Simulation summary

Within PET-OMAD-S (machine-learned potential), hexagonal titanium(II) oxide in P6$_{3}$/mmc is found to have a volume of the conventional unit cell of 37.23 Å³ and a number of formula units Z of 2.
PtInS4 in P-3 was studied in r2SCAN+rVV10, where its volume of the unit cell equals 1643 Å³ and its number of atoms in the cell equals 72.
Within r2SCAN+U+rVV10, monoclinic molybdenum dichloride in C2/m is found to have a unit cell volume (Z = 4) of 289.7 Å³.
KFeO2 in C2/c was studied in r2SCAN+U, where its volume of the conventional unit cell (16 atoms) equals 283.0 Å³.
hexagonal Tl$_{2}$Ga$_{4}$O$_{9}$ in P6$_{3}$/mcm was studied in r2SCAN+rVV10, where its unit cell volume (30 atoms) equals 341.7 Å³.
Within r2SCAN+rVV10, trigonal BaPb$_{2}$(BO$_{3}$)$_{2}$ in P$\bar{3}$ is found to have a unit cell volume of 197.8 Å³ and a number of atoms in the cell of 11.
tetragonal Y$_{2}$Ni$_{5}$Si$_{2}$ in P4/mmm was studied in r2SCAN, where its cell volume equals 130.8 Å³, its number of formula units Z equals 1 and its volume per atom equals 14.53 Å³.
4H-carborundum was studied in non-SCC DFTB (tight binding), where its unit cell volume equals 84.37 Å³ and its number of atoms in the cell equals 8.
Within PBEsol, trigonal Pd$_{3}$CuAg$_{2}$ in P$\bar{3}$m1 is found to have a unit-cell volume (6 atoms) of 88.94 Å³ and a volume per atom of 14.82 Å³.
BaCaCdAg in Amm2 was studied in r2SCAN+SOC, where its unit cell volume equals 270.5 Å³, its number of atoms in the cell equals 8 and its volume per atom equals 33.81 Å³.
Within PBE, Pb2SnTiO6 in Fm-3m is found to have a conventional cell volume of 528.0 Å³ and a number of atoms in the cell of 40.
orthorhombic K$_{2}$Cu$_{2}$SeS in Amm2 was studied in r2SCAN+rVV10, where its unit cell volume equals 332.3 Å³ and its number of formula units Z equals 2.
Within r2SCAN, Cs2SO4 in Pnma is found to have a conventional cell volume (28 atoms) of 570.6 Å³ and a volume per atom of 20.38 Å³.
pyrochlore Y$_{2}$Pt$_{2}$O$_{7}$ was studied in HSE06, where its unit cell volume equals 1043 Å³ and its number of atoms in the cell equals 88.
C14 HfAl2 in P63/mmc was studied in PBEsol, where its volume of the conventional unit cell (12 atoms) equals 203.0 Å³.
orthorhombic Ga$_{3}$PAs$_{2}$ in Cmc2$_{1}$ was studied in r2SCAN+SOC, where its unit cell volume (Z = 4) equals 524.6 Å³ and its volume per atom equals 21.86 Å³.
orthorhombic Ba$_{2}$CaSn$_{3}$O$_{9}$ in Amm2 was studied in rigid-ion Morse (force field) (remark: doubtful), where its unit cell volume (30 atoms) equals 410.2 Å³ and its volume per atom equals 13.67 Å³.
C14H11NO in P-1 was studied in r2SCAN+rVV10, where its unit cell volume (54 atoms) equals 497.3 Å³ and its volume per atom equals 9.210 Å³.
SrMg5Si2 in Immm was studied in r2SCAN, where its volume of the conventional unit cell equals 368.3 Å³, its number of formula units Z equals 2 and its volume per atom equals 23.02 Å³.
Within PBEsol, ScCu2AlO4 in C2/m is found to have a volume of the conventional unit cell of 181.2 Å³, a number of formula units Z of 2 and a volume per atom of 11.33 Å³.
Within N12, InPS3Se in P1 is found to have a conventional cell volume (6 atoms) of 154.9 Å³ and a volume per atom of 25.81 Å³.
Within r2SCAN+U, trigonal TlPbCeBr$_{6}$ in P$\bar{3}$1c is found to have a cell volume of 720.4 Å³ and a number of atoms in the cell of 18.
orthorhombic Sr$_{4}$Fe$_{4}$O$_{11}$ in Cmmm was studied in PBEsol, where its volume of the conventional unit cell (Z = 2) equals 439.3 Å³.
Within SevenNet-l3i5+D3(BJ) (machine-learned potential), cubic LiAg$_{3}$HfSe$_{4}$ in P$\bar{4}$3m is found to have a unit cell volume of 224.9 Å³, a number of formula units Z of 1 and a volume per atom of 24.99 Å³.